Compound & Space group & Method & Electronic permittivity with the gap widened to HSE06's & Static permittivity with the gap widened to HSE06's \\
\hline
defect chalcopyrite CdAl2Se4 & I-4 & PBEsol, with the gap widened to HSE06's & 5.5 & 8.3 \\